Formula	Space group	Functional	Largest sphere-integrated spin magnetic moment [μB]
C8H9F8N4NiSb	P4/nmm, No. 129	r2SCAN+rVV10	1.66